{"formula": "ceria (CeO2)", "xc": "MACE-MPA-0+D3(BJ) (machine-learned potential)", "volume of the unit cell [Å³]": 160.1, "number of formula units Z": 4}
{"formula": "hexagonal MnCoP", "sg": "#189", "xc": "MACE-MPA-0 (machine-learned potential)", "unit cell volume (Z = 3) [Å³]": 100.9, "volume per atom [Å³]": 11.21}
{"formula": "tetragonal Rb2US4", "sg": "#139", "xc": "r2SCAN+rVV10", "volume of the conventional unit cell [Å³]": 434.3, "number of formula units Z": 2}
{"formula": "hexagonal Li2Ag", "sg": "#191", "xc": "r2SCAN", "unit cell volume (Z = 1) [Å³]": 48.78}
{"formula": "tetragonal LiCuIn2Te4", "sg": "#82", "xc": "r2SCAN+rVV10", "volume of the unit cell (Z = 2) [Å³]": 497.1, "volume per atom [Å³]": 31.07}
{"formula": "Hf2TcOs", "sg": "Fm-3m", "xc": "r2SCAN", "unit-cell volume [Å³]": 273.1, "number of atoms in the cell": 16}
{"formula": "Li2Ta5NbO16", "sg": "Pc", "xc": "r2SCAN", "unit cell volume [Å³]": 549.1, "number of formula units Z": 2}
{"formula": "tetragonal CaFeSi", "sg": "#129", "xc": "r2SCAN", "cell volume [Å³]": 115.3, "number of atoms in the cell": 6}